| compound | symmetry | method | net moment [μB/formula unit] |
|---|---|---|---|
| PtTe2Br6 | P-1 | rev-vdW-DF2 | 0.00 |